| compound | method | cell volume V [Å³] | number of atoms in the cell |
|---|---|---|---|
| face-centered cubic Mg | optB88-vdW | 91.13 | 4 |